PBEsol run on Al2RhLi (Fm-3m, No. 225) finished: unit cell volume (16 atoms) = 213.9 Å³